{"formula": "BeZnSi2N4", "sg": "I-4", "xc": "DFT (r2SCAN)", "r2SCAN band gap without spin-orbit coupling [eV]": 4.04}
{"formula": "amorphous ZrO2", "case": "interstitial Ru", "xc": "hybrid DFT (HSE06)", "remark": "this method failed its lab check; a learned potential made the glass", "CTL standard deviation across sites, (+4/+3), relative to E_VBM [eV]": 0.15, "CTL standard deviation across sites, (+3/+2), relative to E_VBM [eV]": 0.17, "CTL standard deviation across sites, (+2/+1), relative to E_VBM [eV]": 0.33, "CTL standard deviation across sites, (+1/0), relative to E_VBM [eV]": 0.34, "CTL standard deviation across sites, (+2/0), relative to E_VBM [eV]": 0.23}
{"formula": "Al2Ga2PSb3", "sg": "R3m", "xc": "DFT (r2SCAN)", "formation energy [eV atom⁻¹]": -0.27}
{"formula": "WTe3O12", "sg": "P2", "xc": "hybrid DFT (HSE06)", "calculated E_g^dir [eV]": 3.58, "calculated E_gap with SO coupling [eV]": 3.52, "calculated direct gap E_g,dir with spin-orbit coupling included [eV]": 3.58}
{"formula": "Mn3VP6O24(10-11) surface", "sg": "R3", "case": "terminated by O (out of PO) over Mn, P (out of PO) and O and, on the other side, terminated by O (out of PO) over O, P (out of PO) and 2 O", "xc": "DFT (r2SCAN)", "remark": "The work function lies outside the usual range, so it may be wrong", "averaged surface energy E_surf [J/m2]": 1.17, "directionally averaged mean tensile surface stress f [N/m]": -0.3}
{"formula": "Pd2Ca5Ge", "sg": "I4/mcm", "xc": "DFT (r2SCAN)", "K_0 [GPa]": 41}
{"formula": "GaAl3P2N2", "sg": "I4/mmm", "xc": "DFT-PBEsol", "formation energy [eV atom⁻¹]": -0.14}
{"formula": "D019 Mn3Ge", "case": "under biaxial strain of +2.4% in the (0001) plane, other dimensions fixed", "xc": "DFT (r2SCAN)", "lowest ω_opt(Γ) (< 0 if imaginary) [cm⁻¹]": 102.5}
{"formula": "Al2HfO5", "sg": "P21/c", "xc": "DFT (r2SCAN)", "V/N [Å³ per atom]": 11.2}
{"formula": "TiScSb", "sg": "I4/mmm", "xc": "DFT (r2SCAN)", "average Sc Bader charge [e]": 1.43, "average Ti Bader charge [e]": 0.61, "average Sb Bader charge [e]": -2.04}
{"formula": "Cu3AuPt2", "sg": "P4/mmm", "xc": "DFT-PBEsol", "elastic stiffness constant C44 [GPa]": 116.6, "Poisson's ratio (Hill)": 0.400}
{"formula": "Ir9Fe2Cr", "sg": "P4/mmm", "xc": "DFT (r2SCAN)", "mean Bader atomic volume of chromium [Å³]": 8.6, "mean Bader atomic volume of iron [Å³]": 9.1, "mean Bader atomic volume of iridium [Å³]": 15.4}